Simulation summary

formula & space group & case & method & remark & mean tensile surface stress averaged over directions [N/m] \\
\hline
Cu3(AsF6)F6 & Im-3m & (100) surface, ending in 2 F over F and, on the other side, ending in F over Cu3AsF8 & r2SCAN meta-GGA & The work function lies outside the usual range, so it may be wrong & 1.4 \\